{"formula": "Pr2ThS5", "sg": "Pnma, orthorhombic", "xc": "r²SCAN", "total (electronic + ionic) dielectric constant": 19}
{"formula": "ZnInAsSe", "sg": "R3m", "xc": "r²SCAN and r²SCAN+rVV10", "total (electronic + ionic) dielectric constant": 12}